1. HfZrTiN3 [Imm2]: DFT-PBEsol conventional cell volume (Z = 2) 130.8 Å³, volume per atom 10.90 Å³
2. Ti2AlGe3 [Amm2]: DFT-r2SCAN unit cell volume 189.8 Å³, number of atoms in the cell 12
3. LaYBr2 [P-3m1]: r2SCAN+rVV10 volume of the conventional unit cell (Z = 1) 105.0 Å³
4. ZrMnGe [P-62m]: DFT-r2SCAN volume of the conventional unit cell 154.5 Å³, number of formula units Z 3, volume per atom 17.17 Å³
5. LaUSe4 [C2/m]: r2SCAN+rVV10 unit cell volume 375.0 Å³, number of formula units Z 2
6. La8Sc2In [C2/m]: DFT-r2SCAN unit cell volume (22 atoms) 736.8 Å³
7. ScGaO3 [P6_3/mmc]: DFT (LDA) volume of the unit cell (10 atoms) 108.6 Å³
8. Mg2Zr2PdAuIn2 [P-4m2]: DFT-r2SCAN conventional cell volume 158.1 Å³, number of formula units Z 1
9. TbInZrS5 [P2_1/c]: r2SCAN+rVV10 unit cell volume (Z = 4) 703.4 Å³
10. TaRuCoAl [P4mm]: DFT-PBEsol cell volume V 54.50 Å³, number of atoms in the cell 4
11. nickeline (NiAs) [P6_3/mmc]: vdW-DF2 conventional cell volume 64.82 Å³, number of atoms in the cell 4
12. NbW2Mo [P4mm]: DFT-PBEsol unit-cell volume 63.99 Å³, number of atoms in the cell 4
13. Cs2LiCeAt6 [Fm-3m]: r2SCAN+rVV10 conventional cell volume (40 atoms) 1888 Å³
14. C6Br4F8N2O6 [P-1]: r2SCAN+D3(BJ) unit cell volume (Z = 1) 427.8 Å³, volume per atom 16.45 Å³
15. In5As4Sb [I-4m2]: HISS+SOC cell volume V 581.5 Å³, number of formula units Z 2, volume per atom 29.07 Å³
16. Cu3Au-type Ag3Au: PET-MAD-S 1.6 (machine-learned potential) unit cell volume 70.32 Å³, number of formula units Z 1
17. In2GaP3 [P3m1]: GFN1-xTB (tight binding) cell volume (12 atoms) 299.0 Å³
18. La4NiPdN4 [Cmmm]: SevenNet-0 (machine-learned potential) conventional cell volume (Z = 2) 356.7 Å³
19. RbSrI3 [Pnma]: PET-OMAD-S+D3(BJ) (machine-learned potential) (remark: doubtful: it relaxed to a cell whose proportions differ from the given one's by over 8%) conventional cell volume (Z = 4) 782.0 Å³
20. BaRhIn2 [Cmcm]: DFT-r2SCAN unit cell volume (Z = 4) 419.2 Å³
21. CaMg2GaN3 [P6_3mc]: DFT-r2SCAN cell volume V (14 atoms) 176.4 Å³
22. MnCN2 [R-3m]: DFT-r2SCAN cell volume V (hexagonal axes, Z = 3) 136.7 Å³
23. MgCu2SnTe4 [I-4]: DFT-r2SCAN unit-cell volume 479.2 Å³, number of atoms in the cell 16
24. Al8Ge [I4/mmm]: DFT-PBEsol cell volume V (Z = 2) 294.8 Å³, volume per atom 16.38 Å³